## cubic Ba2BiTaO6 in Fm-3m, holes
r²SCAN + spin-orbit coupling results
thermopower S with 1e+18 carriers/cm³ at 300 K: 481 μV/K
thermopower S with 1e+19 carriers/cm³ at 300 K: 286 μV/K
thermopower S with 1e+20 carriers/cm³ at 300 K: 116 μV/K
thermopower S with 1e+21 carriers/cm³ at 300 K: 37 μV/K

## NiCo2Te4 in C2/m
r2SCAN meta-GGA results
average Bader volume of Ni: 12.3 Å3
average Bader volume of Co: 12.1 Å3
average Bader volume of Te: 26.1 Å3

## ZB GaAs, Li interstitial next to Si substituting for As (Li_i–Si_As)
HSE06 hybrid DFT results
binding energy Eb (positive if bound) for EF at the VBM: 0.40 eV
binding energy Eb (positive if bound) for EF at midgap: 0.40 eV
binding energy Eb (positive if bound) for EF at the CBM: 0.40 eV
binding energy Eb (positive if bound) for neutral defects: 1.74 eV

## RuIrO4 in I4_1md
r2SCAN meta-GGA results
imaginary dielectric function ε2 (interband only) at 3 eV: 3.9
imaginary dielectric function ε2 (interband only) at 5 eV: 5.5

## Lu2O2ICl in C2/m
r²SCAN+rVV10 results
convex hull distance ΔE_hull: 27 meV atom⁻¹
E_coh: 6.12 eV atom⁻¹
density: 6.77 g/cc
formation energy per atom including spin-orbit coupling: -3.167 eV atom⁻¹

## film of Ag2F(01-11) on cubic CdSe(110), lattice match 2
r²SCAN+rVV10 results
remark: this method failed a lab check: work of separation
W_sep: 0.844 J/m²

## MnCr2Se4 in C2/m
HSE06 hybrid DFT results
computed band gap Eg: 1.30 eV

## ZrIn5 in Cm
r2SCAN meta-GGA results
hyperbolic window width: 0.00 eV
average imaginary part of the interband relative permittivity (800–2500 nm): 62

## Sr2SnSe3 in Immm
r²SCAN+rVV10 results
cell volume per atom: 29.4 A^3/atom

## LaCuZn2(021) surface in Cmcm, La-terminated, with Zn beneath
r2SCAN meta-GGA results
mean in-plane tensile surface stress: 2.0 N/m

## BaGaGeH in P3m1, electrons
HSE06 + spin-orbit coupling results
thermopower S with 1e+18 carriers/cm³ at 900 K: -568 μV/K
thermopower S with 1e+19 carriers/cm³ at 900 K: -425 μV/K
thermopower S with 1e+20 carriers/cm³ at 900 K: -240 μV/K
thermopower S with 1e+21 carriers/cm³ at 900 K: -86 μV/K

## Cs3CoFe3O8 in P3m1
HSE06 hybrid DFT results
largest local moment: 3.68 μB
spontaneous magnetization: 0.00 T
energy by which FM order is favored over the best competing order: -440 meV per magnetic atom

## Cs6H2Br3Cl in C2/m
HSE06 hybrid DFT results
computed band gap Eg: 4.36 eV

## Ti4VIr3 in Pmmm
r2SCAN meta-GGA results
imaginary dielectric function ε2 (interband only) at 0.5 eV: 59
imaginary dielectric function ε2 (interband only) at 0.75 eV: 47
imaginary dielectric function ε2 (interband only) at 1 eV: 43
imaginary dielectric function ε2 (interband only) at 1.25 eV: 39
imaginary dielectric function ε2 (interband only) at 1.5 eV: 38
imaginary dielectric function ε2 (interband only) at 2 eV: 33

## CaAg in Pm-3m
DFT-LDA results
B0: 50 GPa

## YAu2 in I4/mmm
r2SCAN meta-GGA results
R at λ = 450 nm: 43 %
R at λ = 550 nm: 57 %
R at λ = 633 nm: 54 %
R at λ = 650 nm: 55 %

## IrRhNiAl3 in P3m1
rev-vdW-DF2 results
density of electronic states g(E) within roughly 0.4 eV on either side of the Fermi level: 0.499 states/eV per atom

## LiSr2Pt4Si3 in P-4m2
r2SCAN meta-GGA results
net magnetic moment μ: 0.00 μB per atom

## Ca2Ag3Al in P6_3/mmc
r2SCAN meta-GGA results
hyperbolic window width: 0.00 eV
average imaginary part of the interband relative permittivity (800–2500 nm): 50

## Mg2Ag9Zn in P4/mmm
r2SCAN meta-GGA results
E_form: -0.09 eV atom⁻¹

## Ti2NiPd9 in P4/mmm
r²SCAN + spin-orbit coupling results
Ni orbital moment for magnetization along the c axis: 0.086 μB
mL(Ni) with spins along the a direction: 0.093 μB

## Sr2Pd4AuSb3 in P-4m2
r2SCAN meta-GGA results
Vzz at the Sr nucleus: -0.06 ×10²¹ V/m²

## Ca2MnAl3 in P63/mmc, (20-21) surface
r2SCAN meta-GGA results
surface energy per unit area: 1.07 J/m²

## Ba4MgTe5 in R-3m
DFT-LDA results
E_form: -1.66 eV atom⁻¹

## Y2Nb2C3 in C2/m
r2SCAN meta-GGA results
density: 6.04 g/cc
energy relative to competing phases: 5 meV atom⁻¹
E_coh: 6.85 eV atom⁻¹
electronic DOS g(EF): 0.42 per eV per atom

## GaAs(110)/FeAs2(010) junction
r²SCAN+rVV10 with HSE06 band edges results
valence band offset of GaAs with respect to FeAs2: 0.233 eV
conduction band offset of GaAs with respect to FeAs2: 0.215 eV

## BaPtCu2 in R3m
r2SCAN meta-GGA results
Ba 5p orbital occupancy per atom: 6.0
centroid of the occupied Ba 5p PDOS (EF = 0): -13.94 eV
Pt 5d orbital occupancy per atom: 9.4
centroid of the occupied Pt 5d PDOS (EF = 0): -3.12 eV
Cu 3d orbital occupancy per atom: 9.8
centroid of the occupied Cu 3d PDOS (EF = 0): -2.77 eV

## Y2NiSi2, (001) thin film, about 9 Å thick (on the ordered crystal's own axes)
DFT (PBEsol) results
workfunction: 3.08 eV

## NiAu2GaO4 in P-3m1
r²SCAN+U results
G-modulus: 57.6 GPa
Young's modulus E: 156 GPa
Poisson's coefficient ν: 0.35
density: 10.3 g/cc
bulk modulus (K): 167 GPa
universal anisotropy: 1.9

## Li2MnIrO6 in C2
r²SCAN+U results
Vzz at the Mn nucleus: 0.78 ×10²¹ V/m²
electric field gradient asymmetry η at the manganese nucleus: 0.08
absolute value of eQV_zz/h at the manganese nucleus: 6.22 MHz
highest pure quadrupole resonance frequency of manganese: 1.86 MHz

## As2S2Te in R3m
HSE06 hybrid DFT results
computed min. direct gap: 1.256 eV

## BaMnO2Br in Cmcm, at 300 K
r²SCAN+U results
median velocity of phonons carrying heat along the best-conducting direction: 2.9 km/s
median lifetime of phonons carrying heat along the best-conducting direction: 2.1 ps